crystal & space group & case & theory & remark & result \\
\hline
CdRh2Zn & Fm-3m & - & HISS & - & lowest optical phonon at the zone centre (negative if imaginary) 172.3 cm⁻¹ \\
orthorhombic VI$_{2}$Br & Amm2, #38 & - & r2SCAN+U+rVV10 & - & energy above hull 46 meV/atom; density 4.71 g/cm³; formation energy with spin-orbit coupling -0.689 eV/atom \\
TmAcWO6 & P312 & Tm on Ac's site & HSE06 hybrid DFT & 4f levels left out & transition level above valence band (+1/0) 0.92 eV; transition level below conduction band (+1/0) 3.76 eV \\
defect chalcopyrite HgAl$_{2}$Te$_{4}$ & - & - & r2SCAN+rVV10 & - & mean Bader basin volume (Hg) 28.7 Å³; mean Bader basin volume (Al) 8.6 Å³; mean Bader basin volume (Te) 44.7 Å³ \\
monoclinic manganese hafnium sulfide MnHf$_{2}$S$_{4}$ & C2/m, #12 & - & r2SCAN meta-GGA & metallic, and in good metals electrons carry most of the heat & bulk over shear modulus 1.63; longitudinal sound speed 4.55 km/s; transverse sound speed 2.64 km/s; mean sound speed 2.93 km/s; Debye temperature 326 K; minimum lattice thermal conductivity 0.76 W/(m K) \\
Zr(PO4)F & C2/c & O on F's site & r2SCAN with HSE06 band edges & further charges may be stable & zero phonon line (electron capture at charge 0) 4.63 eV; relaxation energy (electron capture at charge 0) 1.59 eV; mean phonon energy (electron capture at charge 0) 68 meV; lower bound on the Huang Rhys factor (electron capture at charge 0) 23.4; classical barrier to nonradiative capture (electron capture at charge 0) 1.46 eV; emission peak if radiative (electron capture at charge 0) 3.04 eV \\
tetragonal aluminum tin selenide Al$_{2}$SnSe(110) slab & I$\bar{4}$2d, #122 & - & r2SCAN meta-GGA & - & surface ionization energy 4.88 eV \\
tetragonal Ti-Fe-Ru compound Ti$_{5}$Fe$_{4}$Ru & P4/mmm, #123 & - & r2SCAN meta-GGA & - & elastic constant (C11) 429 GPa; elastic constant (C12) 98.7 GPa; elastic constant (C13) 102 GPa; elastic constant (C33) 427 GPa; elastic constant (C44) 90.6 GPa; elastic constant (C66) 92.2 GPa \\
cubic Y-Sc-Ru compound YScRu$_{2}$ & Fm$\bar{3}$m, #225 & 99Ru Mössbauer spectrum & r2SCAN meta-GGA & - & isomer shift against Ru metal (Ru) -0.18 mm/s; quadrupole coupling (Ru) 0.00 mm/s \\
tetragonal La-Sc-In compound LaSc$_{5}$In$_{4}$ & P4/mmm, #123 & - & r2SCAN meta-GGA & - & log moment slope with log volume -0.36; hydrostatic bulk modulus 58.8 GPa \\
HgGa2Se2 & P-6m2 & - & r2SCAN+rVV10 & - & density 6.29 g/cm³; cohesive energy 2.94 eV/atom \\
monoclinic In$_{2}$(NH$_{2}$)S$_{2}$F(100) slab & C2/m, #12 & - & r2SCAN+rVV10 & - & surface semilocal ionisation energy 6.50 eV; surface semilocal electron affinity 5.16 eV \\